Simulation summary

With HSE, we obtain for AgRhS2 (R3m) a cell volume V (hexagonal axes, 12 atoms) of 217.3 Å³.
With GGA-PBE, we obtain for the calcium yttrium tin oxide CaY2SnO6 (P-1, #2) a cell volume V of 293.0 Å³ and a number of formula units Z of 2.
Calculations on Cu2HgSiO4 (Pmn2_1, #31) with HSE yield a cell volume V (16 atoms) of 196.5 Å³.
Calculations on K4Si2AsP3 (Cm, #8) with MACE-MPA-0+D3(BJ) (machine-learned potential) yield a cell volume V of 534.3 Å³, a number of formula units Z of 2 and a volume per atom of 26.71 Å³.